When Pt2GaTe3 [P-3m1] is calculated with r²SCAN+rVV10, the unit cell volume (12 atoms) is 287.3 Å³. We ran MACE-MPA-0 (machine-learned potential) on InGaAlN3 [Cm] and found that its unit cell volume is 302.2 Å³ and its number of formula units Z is 4. When In2SbAs [P-4m2] is calculated with GGA-PBE, the unit-cell volume is 132.0 Å³ and the number of formula units Z is 1. When Hf3Mn2Si3 [Cmcm] is calculated with r2SCAN meta-GGA, the volume of the conventional unit cell (Z = 4) is 511.4 Å³ and the volume per atom is 15.98 Å³. When HfTaAsP [P6_3mc] is calculated with PET-OMat-S (machine-learned potential), the unit cell volume is 143.9 Å³ and the number of formula units Z is 2. We ran MS1 on Al3NPSb [P3m1] and found that its cell volume is 117.0 Å³ and its number of atoms in the cell is 6. When gadolinium oxytelluride [I4/mmm] is calculated with r2SCAN meta-GGA, the unit-cell volume (Z = 2) is 198.1 Å³ and the volume per atom is 19.81 Å³. We ran r2SCAN meta-GGA on Sr2SbAs5 [Cm] and found that its volume of the unit cell (16 atoms) is 436.9 Å³ and its volume per atom is 27.31 Å³.